## zinc-blende GaN, neutral vacancy on the nitrogen sublattice, nitrogen-rich environment
r²SCAN results
unrelaxed defect formation energy: 3.82 eV

## vacancy-ordered double perovskite K2TiCl6 (Fm-3m)
r2SCAN+rVV10 results
B/G: 1.95
v_l: 3.76 km/s
S-wave velocity V_S: 2.08 km/s
mean acoustic wave velocity: 2.31 km/s
Debye temperature (Θ_D): 235 K
κ_L,min: 0.51 W m-1 K-1